Simulation summary

- LiCdBO3 (P-1), at 600 K: r²SCAN lattice thermal conductivity (a) 2.9 W/(m K), lattice thermal conductivity (b) 3.3 W/(m K), lattice thermal conductivity (c) 2.5 W/(m K)
- Fr2LiCmI6 (Fm-3m): r2SCAN+rVV10 distance to the next valence band of its spin 0.00 eV
- CaZnV2O7 (C2): PBEsol lowest optical phonon at the zone centre (negative if imaginary) 76.94 cm⁻¹, mean electronic relative permittivity 4.430, long-wavelength refractive index (mean over directions) 2.105
- RbMgScCl6 (P-31c), T/K = 300: r2SCAN+rVV10 frequency below which heat is carried in 100 nm grains (50%) 36 cm-1, frequency below which heat is carried in 100 nm grains (90%) 153 cm-1
- hcp Ru (P63/mmc), at 300 K: r²SCAN (remark: metallic, and in good metals electrons carry most of the heat; the lattice part leaves out scattering by electrons, so may be too high) lattice thermal conductivity 57 W/(m K), isotopically pure lattice thermal conductivity 110 W/(m K), lattice thermal conductivity in 100 nm grains 35 W/(m K), lattice thermal diffusivity 20 mm²/s, isochoric heat capacity 2.84 MJ/(m³ K), heat capacity weighted anharmonic linewidth percent of frequency 0.17; vs experiment: thermal conductivity 1.17 W/(cm K), or 117 W/(m K) (hcp, 298 K)
- K2NaAs (P63/mmc): r²SCAN bulk modulus 18 GPa
- Pd5PtSn2 (Pbam): r²SCAN unscreened plasma energy of free electrons 1.57 eV, least unscreened plasma energy over polarisations 1.52 eV, lowest plasmon 21.35 eV, plasmonic quality −ε1/ε2 at 633 nm 0.19, sunlight absorbed by an opaque piece 35 %, daylight through a 10 nm film 14 %
- AlSiS (R-3m), at 4 GPa: TM calculated band gap 0.7 eV